We ran DFT-PBEsol on Rh2O3(II)-type In2O3 and found that its volume of the conventional unit cell is 247.6 Å³ and its number of atoms in the cell is 20.
When Ni2RuRe3O11F (space group Cm, No. 8) is calculated with DFT-r2SCAN, the volume of the conventional unit cell (Z = 2) is 375.8 Å³ and the volume per atom is 10.44 Å³.
When Ca3InO (space group Pm-3m, No. 221) is calculated with DFT-r2SCAN, the volume of the unit cell (Z = 1) is 115.6 Å³ and the volume per atom is 23.12 Å³.
We ran RPBE on SrLa2In (space group Fm-3m, No. 225) and found that its unit-cell volume (16 atoms) is 591.8 Å³.